crystal & symmetry & functional & result \\
\hline
Cu₂Ti & P6/mmm & MS2 & volume of the unit cell 38.34 Å³; number of atoms in the cell 3 \\
Sn₄Pt₃NiBa₂ & P4̄m2 & DFT (r2SCAN) & unit cell volume 238.4 Å³; number of atoms in the cell 10; volume per atom 23.84 Å³ \\